Computed values

Compound	Symmetry	Method	Result
GaSiBO5	P1	r2SCAN meta-GGA	density 3.74 g/cm³; E_compound − E_competing phases 54 meV per atom; cohesive energy 6.03 eV per atom
quadruple perovskite SmCu3Mn4O12	Im-3	r²SCAN+U	atomic volume 9.7 Å³/atom
BaF3	Pmmn	r2SCAN meta-GGA	11 component of the elastic stiffness tensor in Voigt notation 99.6 GPa; 12 component of the elastic stiffness tensor in Voigt notation 45.3 GPa; 13 component of the elastic stiffness tensor in Voigt notation 43.5 GPa; 22 component of the elastic stiffness tensor in Voigt notation 87.4 GPa; 23 component of the elastic stiffness tensor in Voigt notation 53.8 GPa; 33 component of the elastic stiffness tensor in Voigt notation 64.6 GPa
Hf4Ta2Ga3C3	C2/c	r2SCAN meta-GGA	free-carrier plasma frequency 2.89 eV; Fermi velocity vF (rms) 4.21 ×10⁵ m/s; ρ·λ 27.4 ×10⁻¹⁶ Ω m²; plasma frequency along the direction where it is lowest 2.32 eV; maximum plasma frequency 3.17 eV; resistivity–mean free path product along the best axis 25.2 ×10⁻¹⁶ Ω m²